| formula | space group | system | theory | Sommerfeld coefficient γ [mJ/(mol K²)] |
|---|---|---|---|---|
| Nb3Zn | Pm-3n | - | PBEsol+DMFT | 14.592 |
| ScFeSi | I4/mmm | (100) surface, 5.8 Å film | PBEsol+DMFT | 13.707 |
| Sc2NbZn | P4/mmm | - | PBEsol+DMFT | 9.224 |
| SrMn2N3 | Cmcm | - | PBEsol+DMFT | 13.842 |